Simulation summary

Calculations on Na2VIO7 (P-1) with r²SCAN+U yield a unit cell volume (Z = 2) of 272.8 Å³.

Calculations on MnIr2Ge (Fm-3m) with PBEsol yield a unit cell volume (Z = 4) of 221.6 Å³ and a volume per atom of 13.85 Å³.

Calculations on TlCrBr4 (C2/c) with r²SCAN+U+rVV10 yield a cell volume V (Z = 4) of 739.7 Å³.

Calculations on CsKSe (Pnma) with PBE yield a unit cell volume of 480.6 Å³ and a number of atoms in the cell of 12.

With r2SCAN, we obtain for CoMnVN3 (Cm) a unit-cell volume of 270.0 Å³ and a number of atoms in the cell of 24.

With PBEsol, we obtain for HfMoTi2N4 (I-4m2) a unit cell volume (Z = 2) of 160.0 Å³.

With HSE06, we obtain for MgZnSe2 (I-42d) a unit cell volume of 396.0 Å³ and a number of formula units Z of 4.

Calculations on La3InC (Pm-3m) with PBEsol yield a unit-cell volume of 137.8 Å³ and a number of atoms in the cell of 5.